When Mg4Pd2GeSi in P-6m2 is calculated with r²SCAN, the real permittivity ε′ at 633 nm is 3.6 and the dielectric loss factor ε″ at 633 nm wavelength is 21. We ran r²SCAN on LaNi5Si2 in Immm and found that its density of states at the Fermi energy is 0.51 per eV per atom. When NbCu in Pmmn, #59 is calculated with PET-MAD-S 1.6 (machine-learned potential) (remark: doubtful: it relaxed to a cell whose proportions differ from the given one's by over 8%), the lowest Γ-point phonon frequency excluding acoustic modes (imaginary reported as negative) is 120.0 cm⁻¹. When ScMgSn2 in I4/mmm is calculated with r²SCAN, the wavelength at the reflectance minimum is 740 nm and the reflectance at the dip is 58 %. When Na2GeIr2S6 in C2/m, #12 is calculated with HSE06, the calculated direct band gap is 2.60 eV, the calculated E_g^SOC is 2.54 eV and the calculated spin-orbit-corrected direct band-gap energy is 2.55 eV. When In2Bi in Cmcm is calculated with r2SCAN+rVV10, the ρλ product along the least favorable axis is 12.7 ×10⁻¹⁶ Ω m². When Sc3Ni2Rh in P4/mmm, #123 is calculated with r²SCAN, the density of states at the Fermi energy is 0.53 per eV per atom. We ran r²SCAN on Sc2Pd3Au2 in C2/m, #12 and found that its NN Sc–Pd separation is 2.75 Å and its NN Pd–Au separation is 2.84 Å. When MgCoGe in P4/nmm, #129 is calculated with r²SCAN, the intraband plasma frequency is 4.50 eV, the √⟨v_F²⟩ is 5.48 ×10⁵ m/s, the ρ_0λ product is 13.7 ×10⁻¹⁶ Ω m², the ħω_p,min is 4.37 eV, the largest principal value of ω_p is 4.75 eV and the electrical resistivity times electron mean free path (ρ·λ) for transport along the best axis is 12.4 ×10⁻¹⁶ Ω m². When Ni2O in Pn-3m, #224 is calculated with r2SCAN+U, the maximum atomic magnetic moment μ_max is 0.35 μ_B, the J_s is 0.00 T and the ferromagnetic stabilization energy relative to the lowest competing magnetic order is -19 meV per magnetic atom. We ran PET-OMat-S (machine-learned potential) on MgCd5Se6 in P-62m, #189 and found that its formation enthalpy is -0.63 eV atom⁻¹. We ran r²SCAN on Y3RuGa in Fmmm and found that its EFG tensor eigenvalue V_zz for Ru is -11.4 ×10²¹ V/m², its EFG asymmetry parameter η at the Ru site is 0.27, its Ru quadrupolar coupling magnitude is 126 MHz, its position of the highest-frequency peak in the ruthenium NQR spectrum is 37.4 MHz, its EFG tensor eigenvalue V_zz for Ga is 3.65 ×10²¹ V/m² and its EFG asymmetry parameter η at the Ga site is 0.87.